{"compound": "ZnGa3Sn", "space_group": "P21/m", "method": "r2SCAN", "unscreened free-carrier plasma energy ħω_p [eV]": 6.41, "lowest bare plasma energy over all polarisations [eV]": 5.16, "lowest plasmon energy [eV]": 13.47, "localized surface plasmon resonance quality factor −ε1/ε2 at 633 nm": 1.2, "solar absorptivity of the opaque material [%]": 18, "visible light transmittance of a 10 nm film [%]": 11}
{"compound": "orthorhombic In2PdY", "space_group": "Cmcm", "method": "r2SCAN", "unscreened free-carrier plasma energy ħω_p [eV]": 3.85, "lowest bare plasma energy over all polarisations [eV]": 3.28, "lowest plasmon energy [eV]": 12.27, "localized surface plasmon resonance quality factor −ε1/ε2 at 633 nm": 0.17, "solar absorptivity of the opaque material [%]": 43, "visible light transmittance of a 10 nm film [%]": 26}
{"compound": "orthorhombic CaSrGe3", "space_group": "Cmcm", "method": "r2SCAN", "unscreened free-carrier plasma energy ħω_p [eV]": 3.40, "lowest bare plasma energy over all polarisations [eV]": 2.34, "lowest plasmon energy [eV]": 13.11, "solar absorptivity of the opaque material [%]": 53, "visible light transmittance of a 10 nm film [%]": 35, "width of the photon-energy range with hyperbolic dispersion [eV]": 0.04}
{"compound": "tetragonal Cu3Pd12Ti", "space_group": "P4/mmm", "method": "r2SCAN", "unscreened free-carrier plasma energy ħω_p [eV]": 4.09, "lowest bare plasma energy over all polarisations [eV]": 3.36, "lowest plasmon energy [eV]": 8.02, "localized surface plasmon resonance quality factor −ε1/ε2 at 633 nm": 0.61, "solar absorptivity of the opaque material [%]": 30, "visible light transmittance of a 10 nm film [%]": 22}
{"compound": "monoclinic InTa4", "space_group": "C2/m", "method": "r2SCAN", "unscreened free-carrier plasma energy ħω_p [eV]": 3.09, "lowest bare plasma energy over all polarisations [eV]": 2.86, "lowest plasmon energy [eV]": 19.90, "solar absorptivity of the opaque material [%]": 41, "visible light transmittance of a 10 nm film [%]": 19, "width of the photon-energy range with hyperbolic dispersion [eV]": 0.00}
{"compound": "orthorhombic Co2Hf3", "space_group": "Immm", "method": "r2SCAN", "unscreened free-carrier plasma energy ħω_p [eV]": 3.74, "lowest bare plasma energy over all polarisations [eV]": 3.36, "lowest plasmon energy [eV]": 17.30, "solar absorptivity of the opaque material [%]": 39, "visible light transmittance of a 10 nm film [%]": 19, "width of the photon-energy range with hyperbolic dispersion [eV]": 0.00}
{"compound": "tetragonal Sn3Pd12Sc", "space_group": "P4/mmm", "method": "r2SCAN", "unscreened free-carrier plasma energy ħω_p [eV]": 2.45, "lowest bare plasma energy over all polarisations [eV]": 1.98, "localized surface plasmon resonance quality factor −ε1/ε2 at 633 nm": 0.15, "solar absorptivity of the opaque material [%]": 38, "visible light transmittance of a 10 nm film [%]": 15, "width of the photon-energy range with hyperbolic dispersion [eV]": 0.00}
{"compound": "tetragonal Ga3NiY", "space_group": "I-4m2", "method": "r2SCAN", "unscreened free-carrier plasma energy ħω_p [eV]": 4.89, "lowest bare plasma energy over all polarisations [eV]": 4.69, "lowest plasmon energy [eV]": 14.70, "solar absorptivity of the opaque material [%]": 45, "visible light transmittance of a 10 nm film [%]": 27, "width of the photon-energy range with hyperbolic dispersion [eV]": 0.00}
{"compound": "orthorhombic SnPd2Y2", "space_group": "Cmmm", "method": "r2SCAN", "unscreened free-carrier plasma energy ħω_p [eV]": 4.54, "lowest bare plasma energy over all polarisations [eV]": 3.14, "lowest plasmon energy [eV]": 11.97, "solar absorptivity of the opaque material [%]": 44, "visible light transmittance of a 10 nm film [%]": 31, "width of the photon-energy range with hyperbolic dispersion [eV]": 0.00}
{"compound": "tetragonal PdNiMg2", "space_group": "P4/mmm", "method": "r2SCAN", "unscreened free-carrier plasma energy ħω_p [eV]": 6.10, "lowest bare plasma energy over all polarisations [eV]": 5.40, "lowest plasmon energy [eV]": 12.43, "localized surface plasmon resonance quality factor −ε1/ε2 at 633 nm": 0.48, "solar absorptivity of the opaque material [%]": 31, "visible light transmittance of a 10 nm film [%]": 29}
{"compound": "TiGe", "space_group": "Pnma", "method": "r2SCAN", "unscreened free-carrier plasma energy ħω_p [eV]": 2.16, "lowest bare plasma energy over all polarisations [eV]": 2.09, "lowest plasmon energy [eV]": 18.43, "solar absorptivity of the opaque material [%]": 46, "visible light transmittance of a 10 nm film [%]": 29, "width of the photon-energy range with hyperbolic dispersion [eV]": 0.00}
{"compound": "La4IrS3", "space_group": "I4/mmm", "method": "r2SCAN+rVV10", "unscreened free-carrier plasma energy ħω_p [eV]": 2.91, "lowest bare plasma energy over all polarisations [eV]": 2.29, "lowest plasmon energy [eV]": 11.57, "solar absorptivity of the opaque material [%]": 61, "visible light transmittance of a 10 nm film [%]": 60, "width of the photon-energy range with hyperbolic dispersion [eV]": 0.00}
{"compound": "orthorhombic Bi4Sr3", "space_group": "Cmcm", "method": "r2SCAN+rVV10", "unscreened free-carrier plasma energy ħω_p [eV]": 1.60, "lowest bare plasma energy over all polarisations [eV]": 1.16, "lowest plasmon energy [eV]": 11.65, "solar absorptivity of the opaque material [%]": 51, "visible light transmittance of a 10 nm film [%]": 30, "width of the photon-energy range with hyperbolic dispersion [eV]": 0.18}
{"compound": "orthorhombic GaPdDy", "space_group": "Pnma", "method": "r2SCAN", "unscreened free-carrier plasma energy ħω_p [eV]": 3.86, "lowest bare plasma energy over all polarisations [eV]": 3.14, "lowest plasmon energy [eV]": 13.57, "localized surface plasmon resonance quality factor −ε1/ε2 at 633 nm": 0.47, "solar absorptivity of the opaque material [%]": 39, "visible light transmittance of a 10 nm film [%]": 36}
{"compound": "trigonal Sn6Au2Pt", "space_group": "P-31m", "method": "r2SCAN", "unscreened free-carrier plasma energy ħω_p [eV]": 5.21, "lowest bare plasma energy over all polarisations [eV]": 5.13, "lowest plasmon energy [eV]": 12.52, "localized surface plasmon resonance quality factor −ε1/ε2 at 633 nm": 0.45, "solar absorptivity of the opaque material [%]": 28, "visible light transmittance of a 10 nm film [%]": 16}
{"compound": "Ba2CaMg", "space_group": "P4mm", "method": "r2SCAN", "unscreened free-carrier plasma energy ħω_p [eV]": 2.28, "lowest bare plasma energy over all polarisations [eV]": 1.33, "lowest plasmon energy [eV]": 7.71, "localized surface plasmon resonance quality factor −ε1/ε2 at 633 nm": 0.84, "solar absorptivity of the opaque material [%]": 41, "visible light transmittance of a 10 nm film [%]": 49}
{"compound": "AlZr3C2 MAX phase", "space_group": "P6_3/mmc", "method": "r2SCAN", "unscreened free-carrier plasma energy ħω_p [eV]": 3.46, "lowest bare plasma energy over all polarisations [eV]": 1.73, "lowest plasmon energy [eV]": 16.61, "solar absorptivity of the opaque material [%]": 50, "visible light transmittance of a 10 nm film [%]": 29, "width of the photon-energy range with hyperbolic dispersion [eV]": 0.00}
{"compound": "LaIrCuSi2", "space_group": "I-4m2", "method": "r2SCAN", "unscreened free-carrier plasma energy ħω_p [eV]": 4.38, "lowest bare plasma energy over all polarisations [eV]": 3.81, "lowest plasmon energy [eV]": 15.61, "solar absorptivity of the opaque material [%]": 44, "visible light transmittance of a 10 nm film [%]": 36, "width of the photon-energy range with hyperbolic dispersion [eV]": 0.00}
{"compound": "WFe3", "space_group": "Immm", "method": "r2SCAN", "unscreened free-carrier plasma energy ħω_p [eV]": 4.64, "lowest bare plasma energy over all polarisations [eV]": 4.30, "lowest plasmon energy [eV]": 17.33, "solar absorptivity of the opaque material [%]": 41, "visible light transmittance of a 10 nm film [%]": 16, "width of the photon-energy range with hyperbolic dispersion [eV]": 0.00}
{"compound": "orthorhombic AuZr2O", "space_group": "Cmcm", "method": "r2SCAN", "unscreened free-carrier plasma energy ħω_p [eV]": 3.54, "lowest bare plasma energy over all polarisations [eV]": 2.65, "lowest plasmon energy [eV]": 14.60, "localized surface plasmon resonance quality factor −ε1/ε2 at 633 nm": 0.14, "solar absorptivity of the opaque material [%]": 42, "visible light transmittance of a 10 nm film [%]": 25}
{"compound": "monoclinic AsTeSe3", "space_group": "P2_1/m", "method": "r2SCAN+rVV10", "unscreened free-carrier plasma energy ħω_p [eV]": 2.11, "lowest bare plasma energy over all polarisations [eV]": 0.66, "lowest plasmon energy [eV]": 6.39, "solar absorptivity of the opaque material [%]": 46, "visible light transmittance of a 10 nm film [%]": 17, "width of the photon-energy range with hyperbolic dispersion [eV]": 0.03}
{"compound": "monoclinic Pt4Mg7Ba3", "space_group": "C2/m", "method": "r2SCAN", "unscreened free-carrier plasma energy ħω_p [eV]": 3.12, "lowest bare plasma energy over all polarisations [eV]": 2.66, "lowest plasmon energy [eV]": 7.87, "localized surface plasmon resonance quality factor −ε1/ε2 at 633 nm": 0.53, "solar absorptivity of the opaque material [%]": 37, "visible light transmittance of a 10 nm film [%]": 34}
{"compound": "hexagonal Ru3HoB2", "space_group": "P6/mmm", "method": "r2SCAN", "unscreened free-carrier plasma energy ħω_p [eV]": 4.55, "lowest bare plasma energy over all polarisations [eV]": 3.94, "localized surface plasmon resonance quality factor −ε1/ε2 at 633 nm": 0.31, "solar absorptivity of the opaque material [%]": 38, "visible light transmittance of a 10 nm film [%]": 33, "average interband dielectric loss factor ε″ over the 800–2500 nm band": 44}
{"compound": "cubic AlGaScY", "space_group": "F-43m", "method": "r2SCAN", "unscreened free-carrier plasma energy ħω_p [eV]": 3.83, "lowest plasmon energy [eV]": 13.96, "localized surface plasmon resonance quality factor −ε1/ε2 at 633 nm": 0.01, "solar absorptivity of the opaque material [%]": 42, "visible light transmittance of a 10 nm film [%]": 17, "average interband dielectric loss factor ε″ over the 800–2500 nm band": 24}
{"compound": "MgPt3", "space_group": "I4/mmm", "method": "r2SCAN", "unscreened free-carrier plasma energy ħω_p [eV]": 4.13, "lowest bare plasma energy over all polarisations [eV]": 2.89, "lowest plasmon energy [eV]": 20.62, "localized surface plasmon resonance quality factor −ε1/ε2 at 633 nm": 0.25, "solar absorptivity of the opaque material [%]": 33, "visible light transmittance of a 10 nm film [%]": 16}
{"compound": "HfTi2Ni9", "space_group": "P4/mmm", "method": "r2SCAN", "unscreened free-carrier plasma energy ħω_p [eV]": 2.18, "lowest bare plasma energy over all polarisations [eV]": 1.60, "lowest plasmon energy [eV]": 15.31, "solar absorptivity of the opaque material [%]": 38, "visible light transmittance of a 10 nm film [%]": 9, "width of the photon-energy range with hyperbolic dispersion [eV]": 0.00}
{"compound": "Pd3Pt3Ge2", "space_group": "Pmmm", "method": "r2SCAN", "unscreened free-carrier plasma energy ħω_p [eV]": 2.35, "lowest bare plasma energy over all polarisations [eV]": 2.24, "lowest plasmon energy [eV]": 14.99, "solar absorptivity of the opaque material [%]": 40, "visible light transmittance of a 10 nm film [%]": 9, "width of the photon-energy range with hyperbolic dispersion [eV]": 0.00}
{"compound": "tetragonal ZnPt2MgSr", "space_group": "I-4m2", "method": "r2SCAN", "unscreened free-carrier plasma energy ħω_p [eV]": 4.86, "lowest bare plasma energy over all polarisations [eV]": 4.40, "lowest plasmon energy [eV]": 6.69, "solar absorptivity of the opaque material [%]": 42, "visible light transmittance of a 10 nm film [%]": 27, "width of the photon-energy range with hyperbolic dispersion [eV]": 0.00}
{"compound": "orthorhombic Zn4CuFe", "space_group": "Cmmm", "method": "r2SCAN", "unscreened free-carrier plasma energy ħω_p [eV]": 6.96, "lowest bare plasma energy over all polarisations [eV]": 6.72, "lowest plasmon energy [eV]": 13.31, "localized surface plasmon resonance quality factor −ε1/ε2 at 633 nm": 0.03, "solar absorptivity of the opaque material [%]": 35, "visible light transmittance of a 10 nm film [%]": 19}
{"compound": "La3Ga8Al3", "space_group": "Immm", "method": "r2SCAN", "unscreened free-carrier plasma energy ħω_p [eV]": 3.88, "lowest bare plasma energy over all polarisations [eV]": 3.47, "lowest plasmon energy [eV]": 13.71, "localized surface plasmon resonance quality factor −ε1/ε2 at 633 nm": 0.33, "solar absorptivity of the opaque material [%]": 32, "visible light transmittance of a 10 nm film [%]": 16}
{"compound": "monoclinic PtPd5Y4", "space_group": "C2/m", "method": "r2SCAN", "unscreened free-carrier plasma energy ħω_p [eV]": 3.56, "lowest bare plasma energy over all polarisations [eV]": 3.10, "lowest plasmon energy [eV]": 10.47, "localized surface plasmon resonance quality factor −ε1/ε2 at 633 nm": 0.22, "solar absorptivity of the opaque material [%]": 43, "visible light transmittance of a 10 nm film [%]": 33}
{"compound": "orthorhombic GaAg5Mg2", "space_group": "Pbam", "method": "r2SCAN", "unscreened free-carrier plasma energy ħω_p [eV]": 7.36, "lowest bare plasma energy over all polarisations [eV]": 7.23, "lowest plasmon energy [eV]": 8.52, "localized surface plasmon resonance quality factor −ε1/ε2 at 633 nm": 1.2, "solar absorptivity of the opaque material [%]": 19, "visible light transmittance of a 10 nm film [%]": 27}